crystal & space group & method & result \\
\hline
Y4N2Se2S & C2/m & DFT (r2SCAN) & averaged Y self-IFC 181 N/m; averaged N self-IFC 197 N/m; averaged Se self-IFC 95 N/m; averaged S self-IFC 114 N/m \\
Ba3P4O13 & P-1 & DFT (r2SCAN) & averaged Ba self-IFC 98 N/m; averaged P self-IFC 1015 N/m; averaged O self-IFC 352 N/m \\
BaO4Sm2 & Pnma & DFT (r2SCAN) & averaged Ba self-IFC 107 N/m; averaged Sm self-IFC 217 N/m; averaged O self-IFC 123 N/m \\
BaCuS3 & P21 & r2SCAN+rVV10 & averaged Ba self-IFC 66 N/m; averaged Cu self-IFC 105 N/m; averaged S self-IFC 120 N/m \\
stannite Cu2CdSnSe4 & I-42m & DFT (r2SCAN) & averaged Cu self-IFC 57 N/m; averaged Cd self-IFC 82 N/m; averaged Sn self-IFC 170 N/m; averaged Se self-IFC 122 N/m \\
half-Heusler HfPdSn & - & DFT (r2SCAN) & averaged Hf self-IFC 167 N/m; averaged Pd self-IFC 167 N/m; averaged Sn self-IFC 158 N/m \\
tristrontium tungstate & P21/c & DFT (r2SCAN) & averaged Sr self-IFC 125 N/m; averaged W self-IFC 575 N/m; averaged O self-IFC 184 N/m \\
MgCoSiO4 & Pnma & r2SCAN+U & averaged Mg self-IFC 180 N/m; averaged Co self-IFC 165 N/m; averaged Si self-IFC 730 N/m; averaged O self-IFC 288 N/m \\
Ca4Fe3H22Mg4 & P-43m & DFT (r2SCAN) & averaged Ca self-IFC 98 N/m; averaged Mg self-IFC 106 N/m; averaged Fe self-IFC 494 N/m; averaged H self-IFC 86 N/m \\
MnSe4Zr & C2/m & r2SCAN+rVV10 & averaged Mn self-IFC 133 N/m; averaged Zr self-IFC 128 N/m; averaged Se self-IFC 105 N/m \\
NiCo2S4 & Fd-3m & DFT (r2SCAN) & averaged Ni self-IFC 167 N/m; averaged Co self-IFC 191 N/m; averaged S self-IFC 183 N/m \\
Sr2OI2 & Ibam & r2SCAN+rVV10 & averaged Sr self-IFC 94 N/m; averaged O self-IFC 122 N/m; averaged I self-IFC 40 N/m \\
barium monogermanide & Cmcm & DFT (r2SCAN) & averaged Ba self-IFC 54 N/m; averaged Ge self-IFC 70 N/m \\
Ru2MnGe & Fm-3m & DFT (r2SCAN) & averaged Ru self-IFC 188 N/m; averaged Mn self-IFC 198 N/m; averaged Ge self-IFC 163 N/m \\
MnO6PtSr & P312 & DFT (r2SCAN) & averaged Sr self-IFC 81 N/m; averaged Mn self-IFC 378 N/m; averaged Pt self-IFC 733 N/m; averaged O self-IFC 210 N/m \\
Ag4BaTe3 & P4/mmm & r2SCAN+rVV10 & averaged Ag self-IFC 34 N/m; averaged Ba self-IFC 39 N/m; averaged Te self-IFC 78 N/m \\
NSnSr3 & Pm-3m & r2SCAN+rVV10 & averaged Sr self-IFC 66 N/m; averaged Sn self-IFC 40 N/m; averaged N self-IFC 74 N/m \\
BBi3O9Te & P63 & DFT (r2SCAN) & averaged Bi self-IFC 181 N/m; averaged B self-IFC 613 N/m; averaged Te self-IFC 696 N/m; averaged O self-IFC 226 N/m \\
MnO4Ti & P21/c & r2SCAN+U & averaged Mn self-IFC 411 N/m; averaged Ti self-IFC 277 N/m; averaged O self-IFC 231 N/m \\
BaS4Sr3 & P4/mmm & r2SCAN+rVV10 & averaged Ba self-IFC 100 N/m; averaged Sr self-IFC 76 N/m; averaged S self-IFC 75 N/m \\
sodium hexachlorohafnate & R-3 & r2SCAN+rVV10 & averaged Na self-IFC 38 N/m; averaged Hf self-IFC 250 N/m; averaged Cl self-IFC 79 N/m \\
Ba2O5Sc2 & P4/mmm & DFT (r2SCAN) & averaged Ba self-IFC 101 N/m; averaged Sc self-IFC 283 N/m; averaged O self-IFC 140 N/m \\
B2BaO8Si2 & Pnma & DFT (r2SCAN) & averaged Ba self-IFC 102 N/m; averaged Si self-IFC 776 N/m; averaged B self-IFC 480 N/m; averaged O self-IFC 387 N/m \\
CdCu2GeSeTe3 & Cm & r2SCAN+rVV10 & averaged Cu self-IFC 69 N/m; averaged Cd self-IFC 77 N/m; averaged Ge self-IFC 159 N/m; averaged Te self-IFC 126 N/m; averaged Se self-IFC 125 N/m \\